Simulation summary

Within r²SCAN+rVV10, P63/mmc Zr2InN(0001) on Pnma LaYO3(100) is found to have a d_min (film–substrate) of 2.11 Å and an interface dipole of 2.66 eV.
Within r²SCAN with HSE06 band edges, a Si-on-Zn antisite defect in Ba₂ZnSi₂O₇ [C2/c] (remark: further charges may be stable) is found to have a ZPL for capture of a valence-band hole (initial charge state 0) of 4.32 eV, a relaxation energy E_rel (hole capture, initial charge 0) of 1.80 eV, a mean phonon energy of the q → q + 1 hole-capture transition with q = 0 of 64 meV, a lower limit of the Huang-Rhys parameter for hole capture at q = 0 of 28.1, a classical activation barrier to radiationless hole capture at a centre of charge 0 of 0.89 eV and an emission peak energy for radiative hole capture in charge state 0 of 2.52 eV.
Within r²SCAN+rVV10, C₁₂H₈FeN₄S₂ [C2/c] is found to have a calculated E_gap of 1.28 eV.
ilmenite-type MgGeO₃ (temperature: 300, grain: 20) was studied in r²SCAN, where its phonon thermal conductivity along the c axis at 300 K from r2SCAN Boltzmann transport calculations equals 14.66 W m⁻¹ K⁻¹.
Mn₂RhIr [I4/mmm] was studied in r²SCAN+SOC, where its Mn orbital moment for magnetization along the c axis equals 0.030 μB and its m_L(Mn) with spins along the a direction equals 0.042 μB.
PrVGe₃ [P6₃/mmc] was studied in r²SCAN, where its lightness (L*) equals 80, its redness (a*) equals 0.00, its CIE b* equals 1 and its chroma (C*_ab) equals 1.
Al on Ge's site in wurtzite-stannite Cu2HgGeS4 [Pmn21] (in the growth that favours it most) was studied in r²SCAN with HSE06 band edges, where its defect formation energy of the 0 charge state for E_F at the valence band edge equals 0.97 eV and its defect formation energy of the -1 charge state for E_F at the valence band edge equals 1.02 eV.
La₃PdO₆ [R3̄] was studied in r²SCAN, where its mean vibrational wavenumber of the La sublattice equals 139 cm^-1, its mean vibrational wavenumber of the Pd sublattice equals 199 cm^-1 and its mean vibrational wavenumber of the O sublattice equals 351 cm^-1.
Sc6NiRu5 [Immm] was studied in r²SCAN, where its density of states at the Fermi energy equals 0.54 per eV per atom.
Within r²SCAN, Rh₃B [Imm2] is found to have a rhodium 4d density of states at the Fermi energy per eV per rhodium atom of 1.35 and a boron 2p density of states at the Fermi energy per eV per boron atom of 0.097.
TaGeSi [P3212] was studied in r²SCAN, where its unsigned quadrupole coupling constant (QCC) of Ge equals 37.3 MHz, its position of the highest-frequency peak in the germanium NQR spectrum equals 6.10 MHz, its main component V_zz of the EFG tensor at Si equals -3.21 ×10²¹ V/m² and its η_Q(Si) equals 0.69.
Within r²SCAN+rVV10, Zn₂In₂S₅(011̄2) [R3m] is found to have a surface energy γ of 0.54 J/m^2.
BeCu on top of 6H-SiC(0001) was studied in r²SCAN, where its interface energy E_int equals 2.05 J/m^2.
a film of hexagonal Hf(101̄0) on trigonal La₂O₂S(011̄1) was studied in r²SCAN+rVV10 (remark: this method failed a lab check: work of separation), where its ideal work of separation (W_sep) equals 1.60 J/m^2.
TlZnAsO4 [P21] was studied in r²SCAN, where its electron effective mass equals 0.86 mₑ.
F on the O site in monoclinic Ba₂TiO₄ (site 4e at 0.28 0.01 0.57, in the growth that favours it most) was studied in r²SCAN with HSE06 band edges (remark: further charges may be stable), where its defect formation energy of the +1 charge state for E_F at the valence band edge equals -3.25 eV, its defect formation energy of the 0 charge state for E_F at the valence band edge equals 1.31 eV and its defect formation energy of the -1 charge state for E_F at the valence band edge equals 6.43 eV.
Within r²SCAN, K₂SnO₂ [P2₁2₁2₁] is found to have a hole mass along the b-axis of 2.0 mₑ, a hole mass along the a-axis of 2.4 mₑ and a hole mass parallel to the c-axis of 2.4 mₑ.
Ag₂PdP₂O₇ [C2/c] was studied in r²SCAN, where its c_v at 298 K equals 0.420 J g⁻¹ K⁻¹.
YTaRh2 [P4/mmm] was studied in r²SCAN, where its DOS at the Fermi level (SOC included) equals 0.80 per eV per atom and its cohesive energy with SOC equals 6.16 eV atom⁻¹.
In4(P2S6)3 [P21/c] was studied in r²SCAN+rVV10, where its bulk elastic modulus equals 28 GPa.
Within r²SCAN, MgPdIn4 [Cmcm] is found to have a Bader volume averaged over Mg sites of 8.7 Å³, a Bader volume averaged over Pd sites of 25.4 Å³ and a Bader volume averaged over In sites of 25.6 Å³.
Within r²SCAN, monoclinic Li₂SnO₃ [C2/c] is found to have a temperature derivative of the conduction band minimum energy at 300 K without thermal expansion of -0.37 meV/K, a zero-point shift ΔE_CBM excluding lattice expansion of -232 meV and a CB edge energy shift ΔE_c at 300 K excluding lattice expansion of -289 meV.
Ba2SrIn2 [P-3m1] was studied in r²SCAN, where its Sr–In nearest-neighbor distance equals 3.49 Å and its Ba–In nearest-neighbor distance equals 3.58 Å.
Ca₂Ni₂Zn₁₅ [R3̄m] was studied in r²SCAN, where its lightness (L*) equals 85, its redness (a*) equals 1, its CIE b* equals 1 and its chroma (C*_ab) equals 1.
Ir₂S₃ [Pbcn] was studied in r²SCAN, where its hole mass parallel to the c-axis equals 0.52 mₑ, its hole mass along the b-axis equals 1.6 mₑ and its hole mass along the a-axis equals 2.1 mₑ.
LiAu₃In [Cm] was studied in r²SCAN, where its formation energy equals -0.37 eV atom⁻¹.
In3Ga2P2Sb3 [C2] was studied in PET-MAD-S 1.6 (machine-learned potential), where its bulk elastic modulus equals 53 GPa.
Within DD-RSH-CAM, C vacancy in C19H13BrO3S [P-1] (site 2i at 0.1 0.12 0.43) (remark: further charges may be stable) is found to have a charge-state transition level (0/-) referenced to the VBM of 4.15 eV and a charge-state transition level (0/-) under the CBM of 0.64 eV.
KHgRuBr₆ [P312] was studied in r²SCAN+rVV10, where its energy above the hull (EAH) equals 54 meV per atom, its E_coh equals 2.67 eV atom⁻¹, its density ρ equals 4.74 g/cc and its E_form (SOC) equals -0.753 eV atom⁻¹.
TiFeIrAl [F-43m] (at 300 K) was studied in r²SCAN, where its cubic-to-harmonic force ratio in percent at classical thermal displacements equals 9, its percentage contribution of four-phonon processes to the scattering of heat-carrying phonons equals 2 and its off-diagonal contribution to lattice thermal conductivity in percent equals 0.00.
BaMgS₂ [Pmmn] was studied in r²SCAN+SOC, where its calculated E_gap equals 2.69 eV.
Within HSE, alumotantite (AlTaO₄) is found to have a calculated minimum direct band gap of 5.03 eV.